First-principles data

Calculations on strontium replacing silver (Sr_Ag) in Ag3PSe4 (Pmn2_1) (2a site at x = 0, y = 0.16, z = 0, growth conditions giving the lowest defect formation energy) with r²SCAN with HSE06 band edges yield a formation energy with Fermi level in mid gap of 1.31 eV.
With r²SCAN+rVV10 with HSE06 band edges, we obtain for O on P's site in NaP15 (P-1) (site 2i at 0.11 0.91 0.35, in the growth that favours it most) a formation energy with Fermi level in mid gap of 1.75 eV.
With r²SCAN+rVV10 with HSE06 band edges, we obtain for F on Se's site in AuAlSe2 (Ibam) (in the growth that favours it most) a formation energy with Fermi level in mid gap of 1.91 eV.
With r²SCAN with HSE06 band edges, we obtain for an arsenic vacancy defect (Vac_As) in SrAs2O6 (P-31m) (growth conditions most conducive to defect formation) a formation energy with Fermi level in mid gap of 7.91 eV.
With r²SCAN+rVV10 with HSE06 band edges, we obtain for interstitial H in Cu2SiTe3 (Cc) (in the growth that favours it most) a formation energy with Fermi level in mid gap of 0.98 eV.
Calculations on a mercury vacancy defect (Vac_Hg) in HgCd3Cl8 (R-3m) (chemical potentials set by the host's decomposition products) with r²SCAN+rVV10 with HSE06 band edges (remark: further charges may be stable) yield a formation energy with Fermi level in mid gap of 2.20 eV.
With r²SCAN with HSE06 band edges, we obtain for interstitial H in CaCuSF (P4/nmm) (in the growth that favours it most) a formation energy with Fermi level in mid gap of 2.44 eV.
Calculations on a magnesium vacancy defect (Vac_Mg) in MgZn3S4 (I-42m) (growth conditions most conducive to defect formation) with r²SCAN with HSE06 band edges (remark: further charges may be stable) yield a formation energy with Fermi level in mid gap of 1.40 eV.
With r²SCAN with HSE06 band edges, we obtain for praseodymium replacing mercury (Pr_Hg) in SrHg2O2Cl2 (P2_1/c) (4e site (0.4, 0.67, 0.37), in equilibrium with the decomposition products of the host) (remark: further charges may be stable) a formation energy with Fermi level in mid gap of 0.16 eV.
Calculations on the selenium self-interstitial (Se_i) in Cd4TeSe3 (R3m) (growth conditions most conducive to defect formation) with r²SCAN+rVV10 with HSE06 band edges (remark: further charges may be stable) yield a formation energy with Fermi level in mid gap of 1.82 eV.
Calculations on Cl on O's site in berlinite (AlPO4) (P3121) (site 6c at 0.16 0.74 0.78, in the growth that favours it most) with r²SCAN with HSE06 band edges yield a formation energy with Fermi level in mid gap of 1.44 eV.
With r²SCAN with HSE06 band edges, we obtain for lanthanum replacing strontium (La_Sr) in Sr2TeF2 (I4/mmm) (growth conditions most conducive to defect formation) a formation energy with Fermi level in mid gap of -0.05 eV.